compound, space group, case, method, remark, result
Cs2As2Te5, P-1, -, r2SCAN+rVV10, -, field gradient Vzz (Cs) 6.51 ×10²¹ V/m²; field gradient's asymmetry (Cs) 0.36; quadrupole coupling size (Cs) 0.540 MHz; highest NQR line (Cs) 0.114 MHz; field gradient Vzz (As) -10.6 ×10²¹ V/m²; field gradient's asymmetry (As) 0.74
MgAgAs-type ScAuSn, -, "tin-site vacancy, under the most favorable growth conditions for the defect", r2SCAN with HSE06 band edges, -, formation energy with Fermi level at valence band top (charge +2) 3.25 eV; formation energy with Fermi level at valence band top (charge +1) 3.00 eV; formation energy with Fermi level at valence band top (charge 0) 2.92 eV; formation energy with Fermi level at valence band top (charge -1) 3.02 eV; formation energy with Fermi level at valence band top (charge -2) 3.50 eV; formation energy with Fermi level at valence band top (charge -3) 4.04 eV
BaRh(BO3)2, "R-3, rhombohedral", -, DFT-r2SCAN, -, energy above hull 94 meV/atom; cohesive energy 5.92 eV/atom; density 4.79 g/cm³
V10CuAu, "C2/m, monoclinic", -, DFT-PBEsol, doubtful: it relaxed to a cell whose proportions differ from the given one's by over 8%, bulk modulus 198 GPa
PdAl3, "Pnma, orthorhombic", -, DFT-r2SCAN, -, absorption of a small sphere in water (400 to 700 nm) 11 μm²/μm³; absorption of a small sphere in water (700 to 1350 nm) 5.3 μm²/μm³
"orthorhombic AlInN2(010) [wurtzite (10-10)] on hexagonal zinc oxide (0001)A, coincidence cell 3", -, -, r2SCAN+rVV10, -, work of separation 2.37 J/m²; shortest distance across 1.97 Å; interface dipole 0.791 eV
Ca2PdCu, P21/m, -, DFT-r2SCAN, -, resistivity times mean free path along worst axis 29.3 ×10⁻¹⁶ Ω m²
SbB3O6, "C2, monoclinic", -, DFT-r2SCAN, signs depend on the cell's orientation, piezoelectric strain coefficient (d34) -26.6 pC/N; piezoelectric strain coefficient (d36) -3.5 pC/N